crystal  symmetry  theory  result
As₂Ga₄NP  P4̄m2  GFN1-xTB (tight binding)  unit cell volume (8 atoms) 163.0 Å³; volume per atom 20.37 Å³
Ti2Ru4Ni2Al3Si  I4mm  PET-OMat-S (machine-learned potential)  unit cell volume (24 atoms) 321.2 Å³; volume per atom 13.38 Å³
C₈Cl₅Pr₈  P2₁/c  DFT (r2SCAN)  unit cell volume 870.7 Å³; number of formula units Z 2; volume per atom 20.73 Å³
Sb₂Se₂Te  R3̄m  PET-OMAD-S+D3(BJ) (machine-learned potential)  volume of the unit cell (hexagonal axes, Z = 3) 394.6 Å³; volume per atom 26.31 Å³
Hg₅PbS₃Se₃  P3m1  PET-OMat-S (machine-learned potential)  cell volume 362.9 Å³; number of atoms in the cell 12
O₂₂Ta₇Y₃  P3̄1c  hybrid DFT (HSE06)  cell volume 832.0 Å³; number of formula units Z 2
Bi2Te3  R-3m  PET-OMAD-S (machine-learned potential)  volume of the unit cell (hexagonal axes) 483.9 Å³; number of formula units Z 3
cubic perovskite Br₃CsPb  -  DFT (PBEsol)  unit-cell volume 202.0 Å³; number of atoms in the cell 5